{"formula": "Ga2Al2PAs3", "sg": "Amm2, orthorhombic", "xc": "MACE-MPA-0 (machine-learned potential)", "cell volume V [Å³]": 365.0, "number of formula units Z": 2}
{"formula": "LuAu3", "sg": "Pmmn, orthorhombic", "xc": "r²SCAN", "cell volume V [Å³]": 152.2, "number of atoms in the cell": 8}
{"formula": "Ba2CaS3", "sg": "P-3m1, trigonal", "xc": "SevenNet-0 (machine-learned potential)", "cell volume V [Å³]": 179.1, "number of atoms in the cell": 6}
{"formula": "CeNi2P2", "sg": "I4/mmm", "xc": "r²SCAN", "cell volume V (Z = 2) [Å³]": 147.3}